DFT results

Calculations on intermetallic Ti5Ru in P63/mmc, hexagonal with PBEsol yield a unit-cell volume (12 atoms) of 194.7 Å³. Calculations on intermetallic Fe5Al2 in R-3m, rhombohedral with EAM (force field) yield a unit-cell volume (hexagonal axes) of 265.0 Å³ and a number of formula units Z of 3. Calculations on Li2CaSn2Te4 (lithium calcium tin telluride) in R-3m, rhombohedral with r2SCAN yield a unit-cell volume (hexagonal axes) of 803.8 Å³ and a number of atoms in the cell of 27. With PET-OMAD-S (machine-learned potential), we obtain for intermetallic Ba3Mg3CuAu2 in P-62m, hexagonal a unit-cell volume (Z = 1) of 251.8 Å³.